Q: What does HSE06 hybrid DFT give for orthorhombic Rb2TeSe2 (Cmc21)?
A: The conventional cell volume (Z = 4) is 731.8 Å³ and the volume per atom is 36.59 Å³.

Q: What does r2SCAN meta-GGA give for rhombohedral RbTaF6 (R-3)?
A: The cell volume (hexagonal axes) is 390.0 Å³, the number of atoms in the cell is 24 and the volume per atom is 16.25 Å³.

Task: estimate the r2SCAN+rVV10 result for trigonal Ca2YSe3 (P-3m1).
Answer: cell volume V (6 atoms) 148.9 Å³

Q: What does HSE06 hybrid DFT give for rhombohedral LiOsAlH6 (R3)?
A: The volume of the conventional unit cell (hexagonal axes, Z = 3) is 253.0 Å³.

Q: What does EAM (force field) give for tetragonal Zr3Fe2Cu (P4/mmm)?
A: The cell volume V (Z = 1) is 94.95 Å³ and the volume per atom is 15.82 Å³.

Task: estimate the r2SCAN meta-GGA result for tetragonal BaCuSeF (P4/nmm).
Answer: cell volume V (8 atoms) 163.2 Å³

Task: estimate the DFT (PBEsol) result for tetragonal Nb2GeSi2As (P4mm).
Answer: unit-cell volume (Z = 1) 95.16 Å³

Q: What does r2SCAN+D4 give for SrCu2O2 (I41/amd)?
A: The unit cell volume (20 atoms) is 288.4 Å³ and the volume per atom is 14.42 Å³.

Q: What does TM give for hexagonal Ta3ZrC4 (P-6m2)?
A: The cell volume V (8 atoms) is 91.35 Å³.

Task: estimate the HSE06 hybrid DFT result for Sn3As3P (I213).
Answer: unit-cell volume (56 atoms) 1518 Å³

Q: What does DFT (PBE) give for hexagonal Cs4RbPtAu3 (P63/mmc)?
A: The unit-cell volume (Z = 2) is 862.0 Å³ and the volume per atom is 47.89 Å³.

Q: What does rev-vdW-DF2 give for trigonal CaSbI2 (P-3m1)?
A: The conventional cell volume (8 atoms) is 308.2 Å³.

Q: What does r2SCAN meta-GGA give for RuPtBe2 (Fm-3m)?
A: The cell volume (16 atoms) is 174.6 Å³ and the volume per atom is 10.91 Å³.

Q: What does PET-OMAD-S (machine-learned potential) give for cubic ScHfGa4 (F-43m)?
A: The conventional cell volume is 399.5 Å³, the number of formula units Z is 4 and the volume per atom is 16.65 Å³.

Q: What does HISS give for Ir5Co3 (P4/mmm) (remark: doubtful: the cell isn't fully relaxed)?
A: The cell volume V is 110.2 Å³ and the number of atoms in the cell is 8.

Q: What does DFT (PBE) give for HgCd2I6 (F222)?
A: The unit cell volume (72 atoms) is 5068 Å³.

Q: What does r2SCAN+rVV10 give for monoclinic NaHgGaBr4 (C2/m)?
A: The unit cell volume (Z = 4) is 912.5 Å³ and the volume per atom is 32.59 Å³.

Task: estimate the DFT (PBEsol) result for cubic Li2CuSn (F-43m).
Answer: cell volume 240.1 Å³, number of atoms in the cell 16 and volume per atom 15.01 Å³

Q: What does DFT (PBEsol) give for monoclinic Al2Ga2S5Se (C2)?
A: The cell volume V is 361.1 Å³ and the number of formula units Z is 2.

Task: estimate the PBE+D3(BJ) result for rock-salt LiCl (Fm-3m).
Answer: conventional cell volume 127.7 Å³ and number of atoms in the cell 8

Task: estimate the r2SCAN meta-GGA result for rhombohedral Mn6Rh6Ga3Ge (R-3m).
Answer: unit-cell volume (hexagonal axes, 48 atoms) 661.4 Å³

Q: What does r2SCAN meta-GGA give for LaIrPtSi2 (P4/nmm)?
A: The unit-cell volume is 178.6 Å³, the number of formula units Z is 2 and the volume per atom is 17.86 Å³.

Task: estimate the r2SCAN+U+rVV10 result for monoclinic V3SBr6Cl (Cm).
Answer: unit cell volume 548.0 Å³ and number of atoms in the cell 22

Task: estimate the DFT (PBE) result for tetragonal Dy2ScFe2 (P4/mbm).
Answer: volume of the conventional unit cell (Z = 2) 210.6 Å³ and volume per atom 21.06 Å³

Task: estimate the r2SCAN+U result for rhombohedral BaTiO3 (R3m).
Answer: cell volume V (hexagonal axes) 195.0 Å³, number of atoms in the cell 15 and volume per atom 13.00 Å³

Q: What does r2SCAN meta-GGA give for orthorhombic Er3Ag3Ga8 (Immm)?
A: The volume of the conventional unit cell (28 atoms) is 515.8 Å³.

Q: What does PET-OMAD-S (machine-learned potential) give for monoclinic Mo3GeSi5 (Cm)?
A: The unit cell volume is 243.5 Å³, the number of atoms in the cell is 18 and the volume per atom is 13.53 Å³.

Task: estimate the r2SCAN meta-GGA result for tetragonal Hf3Pd12Zn (P4/mmm).
Answer: unit cell volume 248.0 Å³ and number of atoms in the cell 16

Task: estimate the r2SCAN meta-GGA result for orthorhombic AgInTe2 (Pca21).
Answer: conventional cell volume 550.0 Å³ and number of formula units Z 4

Task: estimate the DFT (PBE) result for trigonal Li7NS2 (P-3m1).
Answer: cell volume V 130.2 Å³ and number of formula units Z 1

Task: estimate the HSE06 hybrid DFT result for cubic LuAl (Pm-3m).
Answer: volume of the conventional unit cell (Z = 1) 43.44 Å³

Task: estimate the r2SCAN meta-GGA result for trigonal Ba3GeSn2O9 (P-3m1).
Answer: volume of the conventional unit cell (Z = 1) 200.0 Å³